- Ge3Ru2Y3 in Cmcm: r²SCAN density of electronic states at εF 0.38 per eV per atom
- C5HfNb2Ta2 in R-3m, neutral niobium vacancy, 40-atom supercell, elemental reference states: PET-OMat-S (machine-learned potential) E_f 4.94 eV
- CaF4Sr in R-3m, lithium substitutional on strontium: r2SCAN with HSE06 band edges (remark: further charges may be stable) emission linewidth at room temperature for electron capture by the 0 charge state 1.05 eV
- MgPSe3 on BiOI: r2SCAN+rVV10 binding energy between the layers 11.37 meV/Å², van der Waals gap 3.727 Å, interface dipole 0.006 eV
- CsNbO3 (cesium niobate) in P2_1/c: r²SCAN (remark: without LO-TO splitting) top zone-centre optical mode 873 cm⁻¹
- AsCuPd5 in P4/mmm: PBEsol (remark: without LO-TO splitting) top zone-centre optical mode 247 cm⁻¹
- AlCdCuTe3 in Cm, (010) surface plane, 8.7 Å thick film: SOGGA surface electron affinity 3.59 eV
- Cs4H8NaRb3 in R-3m: r2SCAN+rVV10 shifted to the HSE06 gap zero-frequency electronic refractive index 1.69, optical dielectric constant 2.85, index of refraction at 589 nm 1.75, Δn (long-wavelength limit) 0.003, Δn at 589 nm 0.003, Abbe coefficient 14
- HfN4Sc4 in I4/m: r²SCAN mean Bader charge on scandium atoms 1.70 e, mean Bader charge on hafnium atoms 1.06 e, mean Bader charge on nitrogen atoms -1.97 e
- GeSb2Se2Te2 in R-3m, at 0.5 GPa: r²SCAN DOS near EF (about ±0.2 eV) 0.451 states/eV per atom
- Zn2Sn2Sb3As in C2, holes: r2SCAN + SOC (remark: The undoped crystal's own electrons and holes change the coefficient by 10 μV/K or more up to 10¹⁸ per cm³ at 300 K, up to 10¹⁹ at 600 K and up to 10²⁰ at 900 K, and the second set's often at heavier doping and lower temperature too. Those values, of which some even have their sign reversed, hang on the gap, and on giving electrons and holes the same relaxation time. r2SCAN usually makes a gap too narrow. HSE06 gives these bands a gap of 0.35 eV) S (300 K, doping 1e+18 cm⁻³) 126 μV/K, S (300 K, doping 1e+19 cm⁻³) 171 μV/K, S (300 K, doping 1e+20 cm⁻³) 70 μV/K
- Ba4Co3O12Y in Cm: r2SCAN+U CBM effective mass 8.70 m_e
- B1 yttrium nitride, lanthanum substitutional on yttrium, on 1 of 27 sublattice sites: HSE06 calculated maximum gap around the Fermi energy 1.078 eV, calculated highest occupied to lowest unoccupied eigenvalue gap 1.078 eV; vs experiment: undoped YN (Fm-3m): band gap 1.5 eV
- HgMgO2 in R-3m, native magnesium interstitial, in equilibrium with the host's decomposition products: r2SCAN with HSE06 band edges defect formation energy ΔHD,q (q = +2, EF = EV) 0.94 eV
- YMgScSe4 in Imma, at 300 K: r2SCAN+rVV10 median MFP of heat-carrying phonons 97 nm, median group velocity of heat-carrying phonons 2.2 km s⁻¹, median τph (heat carriers) 38 ps
- InMg4Zn2 in R-3m: r²SCAN ħω_p 6.63 eV, rms band velocity at the Fermi level 9.79 ×10⁵ m/s, product of resistivity and mean free path 11.4 ×10⁻¹⁶ Ω m², ωp,min 6.62 eV, maximum plasma energy ħω_p 6.65 eV, ρ × λ (best axis) 11.3 ×10⁻¹⁶ Ω m²